{"formula": "trigonal MnO2", "sg": "P-31m", "xc": "r2SCAN", "spin-spiral energy gain over the lowest collinear state [meV per magnetic atom]": 0.0, "spin-spiral rotation angle per unit length [° per nm]": 0, "angle away from parallel or antiparallel alignment for the spiral's nearest rotating spins [°]": 0.00, "fraction of the spin-twist energy cost canceled by competing exchange interactions [%]": 0.00}
{"formula": "orthorhombic V2CaO5", "sg": "Pmmn", "xc": "r2SCAN+U", "spin-spiral energy gain over the lowest collinear state [meV per magnetic atom]": 0.4}
{"formula": "monoclinic W3MgO8", "sg": "C2/m", "xc": "r2SCAN+U", "spin-spiral energy gain over the lowest collinear state [meV per magnetic atom]": 0.0, "spin-spiral rotation angle per unit length [° per nm]": 0, "angle away from parallel or antiparallel alignment for the spiral's nearest rotating spins [°]": 0.00, "fraction of the spin-twist energy cost canceled by competing exchange interactions [%]": 70}
{"formula": "orthorhombic Mo2Ru2Sc2CdCaBa8O24", "sg": "Pmm2", "xc": "r2SCAN+U+rVV10", "spin-spiral energy gain over the lowest collinear state [meV per magnetic atom]": 1.6, "spin-spiral rotation angle per unit length [° per nm]": 161, "spin-spiral period [angstrom]": 22, "angle away from parallel or antiparallel alignment for the spiral's nearest rotating spins [°]": 87}